First-principles data

r²SCAN+rVV10 run on InAsSe3 [Cmc21], (010) surface, ending in Se over Se and As, from the bulk band edges finished: surface ionization energy = 5.7 eV
DFT-HSE06 run on C8H6BrNS [P212121] finished: calculated min. direct gap = 2.99 eV, bandgap calculated with spin–orbit coupling (SOC) = 2.98 eV
r²SCAN + spin-orbit coupling run on orthorhombic Ag2SO4, hole transport finished: maximum S²σ/τ at room temperature = 19 ×10¹⁰ W/(m K² s), maximum S²σ/τ at 600 K = 32 ×10¹⁰ W/(m K² s), maximum S²σ/τ at 900 K = 36 ×10¹⁰ W/(m K² s)
revTPSS run on rutile-type MgH2 finished: calculated min. direct gap = 5.34 eV
DFT-HSE06 run on rhombohedral TlLi2AsBr6 [R-3], in the Li2TlSbBr6 lattice finished: lowest ω_opt(Γ) (< 0 if imaginary) = -32.56 cm⁻¹
DFT-r2SCAN run on tetragonal RhMgBaSi [P4/nmm] finished: reflectivity for light of wavelength 450 nm = 38 %, reflectivity for light of wavelength 550 nm = 42 %, reflectivity for light of wavelength 633 nm = 49 %, reflectivity for light of wavelength 650 nm = 51 %
r²SCAN+rVV10 run on triclinic CoGd6Cl10 [P-1] finished: conduction-band effective mass at 18° from the c axis = 37 m_e
r²SCAN+U run on tetragonal MnBa2F6 [I4/mmm] finished: B/G = 2.40, longitudinal sound velocity = 4.25 km/s, shear-wave speed cs = 2.20 km/s, average sound speed v_avg = 2.46 km/s, θD = 292 K, amorphous limit of the lattice thermal conductivity = 0.77 W/m-K